r2SCAN run on TiAlO₃ (R32, rhombohedral) finished: density = 4.29 g/cm³, cohesive energy = 6.52 eV/atom, states at Fermi level = 0.06 per eV per atom
r2SCAN+U run on CaMnO2Br (C2/m) finished: electron density of states mass = 2.9 m_e, effective density of conduction states at 300 K = 1.3e+20 per cm³, distance to the next conduction band of its spin = 2.29 eV, hole mass = 5.0 m_e, hole density of states mass = 14 m_e, effective density of valence states at 300 K = 1.4e+21 per cm³
r2SCAN+rVV10 run on C₈H₈N₂O₂ (P-1, triclinic) finished: mean Bader basin volume (C) = 9.8 Å³, mean Bader basin volume (H) = 5.9 Å³, mean Bader basin volume (O) = 15.4 Å³, mean Bader basin volume (N) = 7.9 Å³
r2SCAN run on SrHCl (P4/nmm), at 600 K finished: median free path (heat carriers) = 5.4 nm, median speed (heat carriers) = 2.3 km/s, median lifetime (heat carriers) = 2.3 ps